First-principles data

r2SCAN with HSE06 band edges predicts that Sm on Zn's site in BeZnGe2As4 [I-42m] (in the growth that favours it most) has a formation energy for EF in the middle of the band gap of 2.98 eV.
r2SCAN predicts that monoclinic Zn4Ca5 [C2/m] has a single-crystal elastic constant C44 of 23.2 GPa, a single-crystal elastic constant C55 of 15.6 GPa, a single-crystal elastic constant C66 of 24.1 GPa, a single-crystal elastic constant C15 of -2.0 GPa, a single-crystal elastic constant C25 of -0.1 GPa and a single-crystal elastic constant C35 of -6.1 GPa.
r2SCAN gives tetragonal Mg3Gd5 [P4/mmm] a volume-specific absorption cross-section σ_abs/V of a small sphere in H₂O (400–700 nm) of 22 μm²/μm³ and a volume-specific absorption cross-section σ_abs/V of a small sphere in H₂O (700–1350 nm) of 6.4 μm²/μm³.
r2SCAN predicts that TlTeI3 [P1] has an elastic shear modulus of 3 GPa and an elastic modulus of 9 GPa.
r2SCAN predicts that monoclinic GaZnCuS3 [P21] has an O2 uptake by weight in the first reaction step of 4.1 %.
RPBE gives the rhombohedral Pd3Se2 (10-11) surface [R32] a hydrogen adsorption energy calculated with the RPBE functional of 0.31 eV, a DFT-RPBE OH adsorption energy of 1.12 eV and a RPBE adsorption energy of H relative to that of OH of -0.82 eV.
r2SCAN gives orthorhombic Al2SrO4 [Ama2] a Vzz(Sr) of 6.18 ×10²¹ V/m², a Sr quadrupolar asymmetry parameter ηQ of 0.22, an absolute value of the nuclear quadrupole coupling constant of strontium of 45.6 MHz, a highest zero-field quadrupole resonance frequency of the Sr nuclei of 7.57 MHz, a Vzz(Al) of 0.69 ×10²¹ V/m² and an Al quadrupolar asymmetry parameter ηQ of 0.53.
vdW-DF3-opt1 predicts that CaScAu2Ga2 [P-3m1] (at 8 GPa) has a mean atomic volume of 17.9 Å^3/atom.
r2SCAN with HSE06 band edges predicts that interstitial H in Li5AlO4 [Pbca] (in the growth that favours it most) has a formation energy in the +1 charge state with the Fermi level at the valence band maximum of -1.85 eV, a formation energy in the 0 charge state with the Fermi level at the valence band maximum of 3.27 eV and a formation energy in the -1 charge state with the Fermi level at the valence band maximum of 6.40 eV.
PBEsol gives MgYAuGa [F-43m] (+1% uniaxial strain along [110]) a theoretical band gap of 0.00 eV.
r2SCAN predicts that tetragonal SnTi16Pb15O48 [P4mm] has an incompressibility of 73 GPa.
r2SCAN+rVV10 predicts that Ta2Te2Se [C2/m] has a Fermi-level DOS including spin-orbit effects of 0.30 per eV per atom.
r2SCAN gives trigonal RbYSe2O8 [P-3] a 4p orbital population per Rb atom (occupied states) of 6.0, a centre of gravity of the occupied Rb 4p states with respect to the top of the valence band of -7.76 eV, a 4d orbital population per Y atom (occupied states) of 1.1, a centre of gravity of the occupied Y 4d states with respect to the top of the valence band of -3.07 eV, a 4p orbital population per Se atom (occupied states) of 1.4 and a centre of gravity of the occupied Se 4p states with respect to the top of the valence band of -5.03 eV.
r2SCAN+rVV10 gives rhombohedral Sc2Mn2S5 [R3m] a net spin moment of 0.00 μB/atom.
HSE06 gives AlSiTaOx glass (Al:Si:Ta = 52:24:24) (remark: a learned potential made the glass) a theoretical bandgap energy with band tails included of 5.077 eV.
r2SCAN gives trigonal GaFe4Mn [P-3m1] a highest magnetic moment on any atom of 3.28 μ_B, a saturation magnetization of 2.07 T, an unsigned degree of spin polarisation at EF of 24 % and an energy by which FM order is favored over the best competing order of 60 meV per magnetic atom.
r2SCAN predicts that rhombohedral FrSbF6 [R-3] has a formation enthalpy of -2.78 eV/atom.
r2SCAN+U+rVV10 predicts that triclinic CrRbBr3 [P-1] has an average electron effective mass of 3.90 m₀.
LDA predicts that CuSiO3·H2O dioptase has an elastic tensor component C33 of 182 GPa, an elastic tensor component C44 of 41.3 GPa and an elastic tensor component C66 of 42.9 GPa.
r2SCAN+rVV10 predicts that AgScP2S6 [P-31c] has a maximum phonon frequency of 603 cm^-1, a highest longitudinal-optic mode frequency at the Brillouin zone centre of 599 cm^-1, an average phonon frequency of 256 cm^-1, a Debye temperature from the first moment of the phonon density of states of 491 K, a widest gap in the phonon density of states of 111 cm^-1 and an E_ZPE of 47.6 meV/atom.
HSE06 gives monoclinic Ge2Bi2Te5 [Cm] a theoretical band gap of 0.40 eV.
r2SCAN predicts that tetragonal In4AsPBi2 [I-4] (under biaxial strain of +1.5% in the (001) plane, other dimensions fixed) has a min. optical phonon freq. at Γ (imag. as negative) of 37.34 cm^-1.
r2SCAN gives monoclinic PuCe2Sr3N6 [C2/m] an avg. Bader charge (Sr) of 1.43 e, an avg. Bader charge (Ce) of 1.98 e, an avg. Bader charge (Pu) of 2.02 e and an avg. Bader charge (N) of -1.71 e.
r2SCAN gives Ni3Rh3Zn [R-3] a resistivity × MFP, worst axis of 14.9 ×10⁻¹⁶ Ω m² and a transport spin polarization Pt of 46 %.
r2SCAN+SOC gives cubic PtAsP [P213] (remark: The undoped crystal's own electrons and holes change the coefficient by 10 μV/K or more up to 10¹⁸ per cm³ at 900 K, and the second set's often at heavier doping and lower temperature too. Those values hang on the gap, and on giving electrons and holes the same relaxation time. r2SCAN usually makes a gap too narrow. HSE06 gives these bands a gap of 1.10 eV) an intrinsic conductivity normalised by the relaxation time τ at 600 K of 0.0050 ×10¹⁸ per Ω m s and an intrinsic conductivity normalised by the relaxation time τ at 900 K of 0.13 ×10¹⁸ per Ω m s.
r2SCAN predicts that Sc8Co2Al [C2/m] has an avg. Bader charge (Sc) of 1.13 e, an avg. Bader charge (Co) of -3.20 e and an avg. Bader charge (Al) of -2.61 e.
r2SCAN predicts that tetragonal Ru5FeTi4 [P4/mmm] has a resistivity × MFP, worst axis of 44.2 ×10⁻¹⁶ Ω m².
r2SCAN predicts that tetragonal PdGe [P4/nmm] has a theoretical band gap of 0.00 eV.
DD-r2SCANH with spin-orbit coupling predicts that tetragonal Al2GeS [I-42d] has an excess of the smallest direct bandgap over the fundamental bandgap at the DD-r2SCANH level of 0.35 eV.
r2SCAN+U predicts that monoclinic ScCoCa2O6 [P21/c] has an energy separation to the next valence band of the same spin of 0.00 eV.
r2SCAN+SOC gives holes in Ba3In2WO9 [P-3m1] a Seebeck coefficient (1e+18 cm⁻³ doping, 300 K) of 707 μV K⁻¹, a Seebeck coefficient (1e+19 cm⁻³ doping, 300 K) of 509 μV K⁻¹, a Seebeck coefficient (1e+20 cm⁻³ doping, 300 K) of 320 μV K⁻¹ and a Seebeck coefficient (1e+21 cm⁻³ doping, 300 K) of 160 μV K⁻¹.
r2SCAN+U+rVV10 predicts that monoclinic CrO5As [P21/c] has a net spin moment of 0.14 μB/atom.